Rh₃Cu (space group P4/mmm) was studied in HSE06, where its N(E) within ~0.2 eV of E_F equals 0.636 states/eV per atom.
Ca₅Pd₂Sb (space group I4/mcm) was studied in r2SCAN, where its unscreened Drude ħω_p equals 2.29 eV, its minimum Drude plasma frequency over polarization directions equals 1.88 eV, its lowest bulk plasmon energy equals 10.68 eV, its α_s (opaque sample) equals 52 %, its visible light transmittance of a 10 nm film equals 45 % and its bandwidth of hyperbolic dispersion equals 0.00 eV.
MgVO₃ (space group Cmcm) (-3% axial strain along [001] at fixed cross-section) was studied in SCAN+rVV10, where its magnetic moment per atom equals 0.2 μB/atom.
RbNbO₃ (rubidium niobate) (space group R3m) was studied in HSE06+BSE, where its E_b (lowest direct exciton) equals 0.876 eV, its energy of the lowest optically active exciton equals 4.117 eV and its index of refraction n at a wavelength of 589 nm accounting for electron-hole attraction equals 2.272.
Within HSE06+D3, ZrSe2 (space group R-3m) is found to have an elastic stiffness coefficient c33 of 20.59 GPa, an elastic stiffness coefficient c44 of 1.43 GPa and a Poisson's ratio (Voigt–Reuss–Hill average) of 0.277.
Within r2SCAN, Ag₄SiS₄ (space group C2) is found to have an electron m* at 9° relative to the a–b plane normal of 0.24 m_0, an effective electron mass in the b direction of 0.28 m_0 and an electron mass 9° off the a-axis of 0.51 m_0.
ZnInGaSnN₄ (space group Pm) was studied in r2SCAN, where its lattice parameter along the a axis equals 4.736 angstrom, its lattice parameter b equals 3.371 angstrom, its c equals 6.779 angstrom, its crystal density equals 6.516 g/cc and its ⟨d_NN⟩ equals 2.003 angstrom.
Zn(NH3)2(NH2)Br (space group P21/c) was studied in r2SCAN+rVV10, where its average Bader charge of Zn equals 1.18 e, its average Bader charge of N equals -1.23 e, its average Bader charge of H equals 0.41 e and its average Bader charge of Br equals -0.74 e.
Within r2SCAN+rVV10 shifted to the HSE06 gap, Li₂PbGeTe₄ (space group Cm) is found to have a refractive index in the long-wavelength limit of 3.12, an ε_∞ of 9.72, an index of refraction at 589 nm of 4.07, a birefringence Δn at long wavelengths of 0.198, a birefringence at a wavelength of 589 nm of 0.499 and a lowest photon energy with direct absorption coefficient α_dir ≥ 1 μm⁻¹ of 1.64 eV.
Sr₂GaGeP (space group P2₁/m) was studied in r2SCAN+rVV10, where its E(VB) − E(VB−1) equals 0.58 eV.
Within r2SCAN, Fe₆AlSn (space group P4/mmm) is found to have a Fe 3d PDOS at E_F (states/eV/Fe atom) of 0.49, an Al 3p PDOS at E_F (states/eV/Al atom) of 0.26, a Sn 5s PDOS at E_F (states/eV/Sn atom) of 0.053 and a Sn 5p PDOS at E_F (states/eV/Sn atom) of 0.26.
Ba₃Lu₄O₉ (space group R3) was studied in a photodiode's simulation (drift-diffusion, with HSE06's gap and AMSET on r2SCAN's bands) (remark: for evenly absorbed light, since the calculation absorbs none), where its PD bandwidth equals 0.13 GHz and its photodiode saturation current density equals 80.8 A/cm².
Ba₂PtIn (space group Cm) was studied in r2SCAN+rVV10, where its unscreened Drude ħω_p equals 2.79 eV, its minimum Drude plasma frequency over polarization directions equals 2.41 eV, its lowest bulk plasmon energy equals 6.86 eV, its localised surface plasmon Q factor (−ε_1/ε_2) for 633 nm light equals 0.58, its α_s (opaque sample) equals 46 % and its visible light transmittance of a 10 nm film equals 52 %.
Within r2SCAN, Li2NiPdCd2In2 (space group P-4m2) is found to have an atomic volume of 17 Å^3/atom.
Be2TeSe (space group P-4m2) (at 600 K) was studied in r2SCAN, where its κ_lat (a axis) equals 23 W/m-K, its b-direction phonon thermal conductivity k_ph equals 23 W/m-K and its lattice thermal conductivity κ_l in the c direction equals 17 W/m-K.
Within r2SCAN+U, Mg₃₀AlTiO₃₂ (space group P4/mmm) is found to have a mean atoms-in-molecules (AIM) basin volume for Mg of 4.5 Å^3, a mean atoms-in-molecules (AIM) basin volume for Al of 3.3 Å^3, a mean atoms-in-molecules (AIM) basin volume for Ti of 12.0 Å^3 and a mean atoms-in-molecules (AIM) basin volume for O of 14.0 Å^3.